First-principles data

(01-12) NZP-type calcium zirconium phosphate surface, top layer P, then O
functional: DFT-r2SCAN
vertical relaxation of surface phosphorus (negative towards the centre of the slab): 0.36 angstrom

tetragonal Y4HfRu (space group P4/mmm, no. 123)
functional: PET-MAD-S 1.6 (machine-learned potential)
lowest q = 0 optical phonon frequency ν_opt (minus sign if imaginary): 38.96 cm-1

FeRh2B (space group Pnma)
functional: DFT-r2SCAN
closest Rh–B contact distance: 2.16 angstrom
closest Fe–B contact distance: 2.36 angstrom

bilayer with BiTeCl on top of WSi2N4
functional: r2SCAN+rVV10
remark: unreliable, as it has next to no gap
interfacial binding energy (E_b): 13.7 meV/Å^2
van der Waals gap: 3.22 angstrom
interface dipole: 0.0621 eV

trigonal CoIrAsO6 (space group P-31c, no. 163)
functional: r2SCAN+U
phonon band center: 393 cm-1
Debye temp. (from avg. phonon frequency): 754 K
largest gap in the vibrational density of states (VDOS): 44 cm-1
ZPE: 73.1 meV per atom
mass-specific isochoric heat capacity at 298 K: 0.388 J/(g K)

rhombohedral RbYIn2I6 (space group R3, no. 146)
functional: r2SCAN+SOC
formation energy: -1.32 eV per atom

Mn0.25Ta0.75CoGe (space group Pnma), random alloy
functional: DFT-r2SCAN
mean abs. μ_spin in Mn spheres: 3.70 μB
mean abs. μ_spin in Co spheres: 0.74 μB

rhombohedral CaAl2Sb2O7 (space group R32, no. 155), hole transport
functional: r2SCAN+SOC
thermoelectric power (TEP) at 900 K with doping of 1e+18 per cubic centimetre: 801 uV/K
thermoelectric power (TEP) at 900 K with doping of 1e+19 per cubic centimetre: 603 uV/K
thermoelectric power (TEP) at 900 K with doping of 1e+20 per cubic centimetre: 406 uV/K
thermoelectric power (TEP) at 900 K with doping of 1e+21 per cubic centimetre: 220 uV/K

tetragonal LiSiBO4 (space group I-4, no. 82), absolute temperature 300 K
functional: DFT-r2SCAN
median mean free path of heat-carrying phonons: 44 nm
median group velocity of heat-carrying phonons: 4.8 km s⁻¹
median τ of heat-carrying phonons: 8.0 ps

tetragonal CaTaIr (space group P4/nmm, no. 129)
functional: DFT-PBEsol
remark: without LO-TO splitting
highest-frequency Γ mode without LO–TO splitting: 201 cm-1

triclinic AgSnF6 (space group P-1, no. 2), (001) in-plane biaxial strain of +3%, no out-of-plane cell relaxation
functional: OFR2
calculated bandgap energy: 0.00 eV

hexagonal boron nitride, complex formed by substitutional magnesium on the boron site and substitutional beryllium on the boron site
functional: DFT-r2SCAN
remark: Be_B–Mg_B(-1) has rearranged away from the named sites
binding energy E_b (Be_B′ + Mg_B^× → (Be_B-Mg_B)′, energy released on pairing): 0.73 eV